Formula & Symmetry & Method & Calculated E$_g$ (insulating spin channel) [eV] \\
\hline
Zr2Rh3Sn2 & R3m & r2SCAN & 0.42 \\
monoclinic RbMg(CO$_3$)$_2$ & #15 & r2SCAN & 6.36 \\
tetragonal Tl$_3$Cr$_2$Cl$_7$ & #139 & r²SCAN+U+rVV10 & 4.46 \\